Simulation summary

Task: estimate the DFT-PBEsol result for Pt2CuAl [Pmmm].
Answer: DOS within ~0.2 eV of EF 0.241 states/eV per atom, average Fermi velocity 8.393 10⁵ m/s, G_Hill 83.90 GPa, polycrystalline Young's modulus (Hill) 223.4 GPa, ΔE relative to P4/mmm 22.83 meV/atom and polycrystalline Poisson's ratio ν (Hill average) 0.331

Task: estimate the MS2 result for beta-CNb₂.
Answer: DOS within ~0.2 eV of EF 0.419 states/eV per atom

Task: estimate the DFT-PBEsol result for GaHfS₂ [R3̄m].
Answer: DOS within ~0.2 eV of EF 0.423 states/eV per atom, average Fermi velocity 5.747 10⁵ m/s, G_Hill 16.10 GPa, polycrystalline Young's modulus (Hill) 42.93 GPa, elastic tensor component C11 104.6 GPa and elastic tensor component C12 26.28 GPa

Task: estimate the HISS result for Al₃InN₃P [Amm2] (keeping the GaAl₃N₃P lattice).
Answer: DOS within ~0.2 eV of EF 0.012 states/eV per atom

Q: What does HSE12s give for the (11-20) surface of Co2AgCu [R3m] (6.5 Å film)?
A: The DOS within ~0.2 eV of EF is 0.228 states/eV per atom, the spin polarisation of the electronic states near the Fermi level is 12.15 % and the highest spin magnetic moment among all atomic sites is 2.417 Bohr magnetons.

Q: What does r2SCAN+SOC give for AgIn₃La₂ [P3m1]?
A: The DOS within ~0.2 eV of EF is 0.162 states/eV per atom.

Q: What does DFT-PBEsol give for MgLa3N [Pmmm] (-3% biaxial strain in the (010) plane)?
A: The DOS within ~0.2 eV of EF is 1.052 states/eV per atom, the ΔE vs. the undeformed cell is 11.21 meV/atom and the ⟨σ∥⟩ (tension positive) is -2.258 GPa.

Task: estimate the HSEsol result for ScIr3 [Pm-3m] (on the lattice of TiIr3).
Answer: DOS within ~0.2 eV of EF 0.751 states/eV per atom and average Fermi velocity 4.903 10⁵ m/s

Task: estimate the HISS result for a (112̄0)-oriented AgGa₂Pd₂Sc surface [P3̄m1] (thickness t = 8.8 Å).
Answer: DOS within ~0.2 eV of EF 0.335 states/eV per atom

Q: What does WC give for BaMgN₂Rh₂ [P4/mmm] (keeping the CaMgRh₂N₂ lattice)?
A: The DOS within ~0.2 eV of EF is 0.691 states/eV per atom.

Task: estimate the optB86b-vdW result for TiFePd2 [I4/mmm].
Answer: DOS within ~0.2 eV of EF 0.719 states/eV per atom, average Fermi velocity 3.519 10⁵ m/s, spin polarisation of the electronic states near the Fermi level -46.21 % and highest spin magnetic moment among all atomic sites 2.537 Bohr magnetons

Q: What does DFT-PBEsol give for Al₃Mo₃NbTi [Pmm2]?
A: The DOS within ~0.2 eV of EF is 0.671 states/eV per atom.

Q: What does DFT-PBEsol give for AsBaPt₂ [I4̄2d] (remark: doubtful)?
A: The DOS within ~0.2 eV of EF is 0.326 states/eV per atom.

Task: estimate the DFT-PBEsol result for L10 PdPt.
Answer: DOS within ~0.2 eV of EF 1.847 states/eV per atom, average Fermi velocity 3.355 10⁵ m/s, unscreened plasma energy averaged over polarisation directions 7.807 eV, free-carrier plasma energy in the ab plane 7.921 eV, unscreened plasma frequency along c 7.574 eV and ρ × λ (directional average) 4.042 10⁻¹⁶ Ω m²

Task: estimate the r2SCAN+D3(BJ) result for AuScTe₃ [Cmc2₁].
Answer: DOS within ~0.2 eV of EF 0.458 states/eV per atom

Q: What does DFT-HSE06 give for a (100)-oriented Ca₃Pd₂ surface [P4/mbm] (thickness t = 15.4 Å) (remark: doubtful)?
A: The DOS within ~0.2 eV of EF is 0.390 states/eV per atom.

Task: estimate the DFT-HSE06 result for a (101̄0)-oriented GeHfTi surface [P6̄2m] (thickness t = 12.1 Å).
Answer: DOS within ~0.2 eV of EF 0.569 states/eV per atom

Q: What does PBEsol+D3 give for SnGe3C2 [P3m1]?
A: The DOS within ~0.2 eV of EF is 0.121 states/eV per atom.

Q: What does SOGGA give for a (001) film of TiNiCu2 (about 10 Å thick ({001} on the underlying tetragonal axes), with Ag for the outermost Cu)?
A: The DOS within ~0.2 eV of EF is 0.655 states/eV per atom.

Task: estimate the DFT-r2SCAN result for As₂Cu₂SrZn [P3̄m1].
Answer: DOS within ~0.2 eV of EF 0.091 states/eV per atom

Task: estimate the MN12-L result for CoN [F-43m] (at 3 GPa).
Answer: DOS within ~0.2 eV of EF 0.760 states/eV per atom and average Fermi velocity 4.605 10⁵ m/s

Q: What does r2SCAN+SOC give for ordered Sn₀.₅Si₀.₅P [I4̄2d]?
A: The DOS within ~0.2 eV of EF is 0.129 states/eV per atom.

Task: estimate the DFT-PBEsol result for the (110) surface of Mg5Pd4Sn [P4/mmm] (6.6 Å film).
Answer: DOS within ~0.2 eV of EF 0.458 states/eV per atom

Q: What does AM05 give for CuGaO₆W₂ [R3] (+1.6% biaxial strain parallel to (0001), zero out-of-plane strain)?
A: The DOS within ~0.2 eV of EF is 0.533 states/eV per atom.